monoclinic U2FeSe5 (space group C2/c)
functional: r²SCAN
volume of the conventional unit cell: 753.0 Å³
number of atoms in the cell: 32
volume per atom: 23.53 Å³

TiRu2Ge (space group Fm-3m)
functional: PET-OMAD-S (machine-learned potential)
unit cell volume: 216.8 Å³
number of formula units Z: 4

cubic perovskite SrNbO$_{3}$ (space group Pm$\bar{3}$m, No. 221)
functional: GGA-PBE
cell volume V: 67.07 Å³
number of formula units Z: 1

orthorhombic Sr$_{3}$LaCu$_{4}$O$_{8}$ (space group Pmc2$_{1}$, No. 26)
functional: r2SCAN+U
volume of the unit cell: 444.2 Å³
number of atoms in the cell: 32
volume per atom: 13.88 Å³

tetragonal Be$_{2}$TeSe (space group P4$_{1}$2$_{1}$2, No. 92)
functional: r2SCAN+rVV10
unit cell volume: 328.3 Å³
number of formula units Z: 4

Ba2CrNiO6 (space group P4/mmm)
functional: GGA-PBE
unit-cell volume: 130.8 Å³
number of formula units Z: 1
volume per atom: 13.08 Å³

BaPtP2 (space group Cmcm)
functional: r2SCAN+rVV10
volume of the unit cell: 378.2 Å³
number of formula units Z: 4

tetragonal U$_{3}$Si$_{2}$C$_{2}$ (space group I4/mmm, No. 139)
functional: r²SCAN
cell volume V: 238.8 Å³
number of formula units Z: 2

Mo4As3P (space group Pm)
functional: GGA-PBEsol
unit-cell volume: 123.5 Å³
number of formula units Z: 1

tetragonal Ta$_{10}$CoRh (space group I4/mmm, No. 139)
functional: r2SCAN+rVV10
volume of the conventional unit cell (24 atoms): 404.2 Å³

Sr2In3N2 (space group P21/m)
functional: r²SCAN
volume of the conventional unit cell: 1180 Å³
number of formula units Z: 8

tetragonal Hf$_{5}$Zn$_{4}$Al (space group P4/mmm, No. 123)
functional: HSE12s+SOC
unit-cell volume (Z = 1): 182.4 Å³

rhombohedral TlYCo$_{2}$Cl$_{8}$ (space group R$\bar{3}$, No. 148)
functional: r2SCAN+U+rVV10
unit-cell volume (hexagonal axes): 931.7 Å³
number of atoms in the cell: 36
volume per atom: 25.88 Å³

orthorhombic Ti$_{2}$RhNiAg$_{2}$Al$_{2}$ (space group F222, No. 22)
functional: vdW-DF3-opt2
cell volume: 972.4 Å³
number of atoms in the cell: 64

monoclinic MgCl$_{2}$·12H$_{2}$O (space group P2$_{1}$/c, No. 14)
functional: r2SCAN+rVV10
cell volume V (Z = 2): 796.4 Å³

In5P3As2 (space group C2)
functional: MACE-MPA-0 (machine-learned potential)
volume of the unit cell: 554.8 Å³
number of formula units Z: 2

β-arsenic telluride
functional: HSE06+D3
unit-cell volume (hexagonal axes): 411.2 Å³
number of formula units Z: 3

tetragonal RaMn$_{2}$Bi$_{2}$ (space group I4/mmm, No. 139)
functional: r²SCAN
conventional cell volume (Z = 2): 311.7 Å³

tetragonal Ru$_{2}$Al$_{3}$ (space group I4/mmm, No. 139)
functional: r²SCAN
cell volume (Z = 2): 135.1 Å³
volume per atom: 13.51 Å³

monoclinic V$_{2}$Ru$_{3}$Ir$_{3}$ (space group Pm, No. 6)
functional: r²SCAN
cell volume: 108.8 Å³
number of atoms in the cell: 8

orthorhombic BaCaMg$_{4}$P$_{4}$ (space group Cmme, No. 67)
functional: HSE06
unit-cell volume: 907.9 Å³
number of formula units Z: 4

monoclinic hydrogen trititanate (Ti$_{3}$O$_{5}$(OH)$_{2}$) (space group C2/m, No. 12)
functional: LAK
conventional cell volume (48 atoms): 563.5 Å³

trigonal SiGe (space group P3m1, No. 156)
functional: LDA
conventional cell volume: 250.0 Å³
number of formula units Z: 6

orthorhombic In$_{3}$AlP$_{4}$ (space group Pmm2, No. 25)
functional: PET-OMAD-S (machine-learned potential)
unit cell volume: 192.3 Å³
number of formula units Z: 1

monoclinic Na$_{3}$WN$_{3}$ (space group Pc, No. 7)
functional: r²SCAN
conventional cell volume (14 atoms): 217.0 Å³

monoclinic Be$_{5}$NbO$_{6}$ (space group C2/m, No. 12)
functional: r2SCAN+D3(BJ)-ATM
unit-cell volume: 186.6 Å³
number of formula units Z: 2

hexagonal Li$_{3}$MoBr$_{6}$ (space group P$\bar{6}$2m, No. 189)
functional: r²SCAN
unit cell volume (Z = 2): 486.6 Å³

NbTa2 (space group Fd-3m)
functional: SevenNet-0 (machine-learned potential)
unit cell volume (24 atoms): 453.9 Å³

HfZrAu2 (space group P4mm)
functional: PET-OMat-S (machine-learned potential)
unit cell volume (4 atoms): 79.32 Å³

Ba3Ca2Bi3 (space group P-4m2)
functional: MACE-MPA-0 (machine-learned potential)
unit cell volume (Z = 1): 334.8 Å³

WTi5C3N3 (space group P4mm)
functional: GGA-PBEsol
volume of the conventional unit cell: 115.9 Å³
number of atoms in the cell: 12

LiVO3 (space group Pca21)
functional: r2SCAN+U
unit cell volume: 938.4 Å³
number of formula units Z: 16